Simulation summary

formula; space group; system; measured; theory; remark; result
TaZr2TiN4; P4/mmm, no. 123; -; -; DFT-r2SCAN; -; volume 11.1 Å3/atom
Co5Ni3Ge4; Pmm2, no. 25; -; -; SevenNet-l3i5 (machine-learned potential); doubtful: it relaxed to a cell whose proportions differ from the given one's by over 8%; min. optical phonon freq. at Γ (imag. as negative) -91.79 1/cm
AgCuAl2; R3m, no. 160; -; -; DFT-PBEsol; without LO-TO splitting; maximum zone-center phonon frequency (no LO-TO splitting) 337 1/cm
Tl4BaTe3; R-3m, no. 166; -; -; DFT-HSE06; -; computed smallest direct band-gap energy Eg,dir 1.59 eV
Ba2LaNbO6; P21/c, no. 14; -; -; DFT-r2SCAN; -; "theoretical density 6.18 g/cc; E_coh per atom 6.44 eV/atom"
LiScS2; R-3m, no. 166; P = 2 GPa; -; DFT-PBEsol; -; me* 0.49 m₀
CrAsO4; I41md, no. 109; element: Cr; -; PBEsol+U+V (U and V by linear response); -; maximum local magnetic moment (PBEsol+U+V) 2.40 Bohr magnetons
AgInSeS; I212121, no. 24; -; -; DFT-r2SCAN; -; "theoretical density 5.28 g/cc; decomposition energy (negative if stable) 2 meV/atom; E_coh per atom 3.24 eV/atom"
double perovskite La2MnTiO6; -; double counting: following, kelvin: 600; -; PBEsol+DMFT at 600 K, paramagnetic; -; "Eg (DMFT, paramagnetic) 2.9 eV; largest long-lived local moment along one axis in paramagnetic DMFT 4.8 Bohr magnetons; highest DMFT-calculated instantaneous local moment along the quantization axis 4.80 Bohr magnetons"
Hf2ZrWC4; C2/m, no. 12; -; -; PET-MAD-S 1.6 (machine-learned potential); -; "G_VRH 158.3 GPa; Hill Young's modulus EH 391.0 GPa; Hill-averaged Poisson ratio 0.235; longitudinal wave velocity of the polycrystalline aggregate 6.219 km/s; transverse elastic wave velocity in the polycrystal 3.662 km/s; Debye temperature from elastic wave velocities 528.4 K"
LiI; Fm-3m; +0.75% biaxial strain in the (001) plane; -; PBE+D3; -; "directionally averaged hole effective mass (harmonic mean) 0.838 m₀; strain energy 0.425 meV/atom; half-trace of the in-plane stress tensor (compression negative) 0.336 GPa"
Sc2O3; R-3c, no. 167; -; Sc2O3 (Ia-3): formation enthalpy -1908.7 kJ/mol, or -3.9565 eV/atom (298 K); PBE+D2; doubtful: it includes the strain energy of another functional's geometry; formation energy -3.55 eV/atom
InGaN2; I-42d; -; -; PET-OMAD-S (machine-learned potential); -; bulk modulus B 153 GPa
W4As4I3Br; Pm; -; -; rev-vdW-DF2; -; "N(E) within ~0.4 eV of EF 0.485 states/eV per atom; mixing energy relative to WAsI and WAsBr in the Pm structure -7.345 meV/atom"
VOBr; Pmmn, no. 59; -; -; DFT-r2SCAN; -; "largest atomic magnetic moment 1.50 Bohr magnetons; magnetization 0.00 T; ferromagnetic stabilization energy relative to the lowest competing magnetic order -13 meV per magnetic atom"
Re2RuB2; I4/mmm, no. 139; ISPIN = 1; -; DFT-r2SCAN; -; formation energy 0.35 eV/atom